DFT results

Q: What does r2SCAN give for TaVO5 [P4/n] (at 300 K)?
A: The wavenumber below which vibrational modes carry 50% of the heat current is 65 cm⁻¹ and the wavenumber below which vibrational modes carry 90% of the heat current is 247 cm⁻¹.

Task: estimate the r2SCAN with spin–orbit coupling result for Mg2BiH [Pnma].
Answer: electronic band gap at the r2SCAN+SOC level 0.64 eV

Q: What does r2SCAN give for SrYGa3O7 [Cmm2]?
A: The electron effective mass along b is 0.39 m₀, the electron effective mass along c is 0.41 m₀ and the effective electron mass in the a direction is 0.41 m₀.

Q: What does r2SCAN+rVV10 give for a LaOBr(001)/Ta(110) junction (remark: an idealized interface; this method failed its lab check)?
A: The relaxed-ion inverse interface capacitance is -1.2 m²/F and the ΔEOT in the static (relaxed-ion) limit is -0.4 Å.